Simulation summary

formula & symmetry & method & permittivity at 633 nm (ε1) & permittivity at 633 nm (ε2) \\
\hline
intermetallic YCuAu & P-6m2 & r2SCAN & -12 & 9.0 \\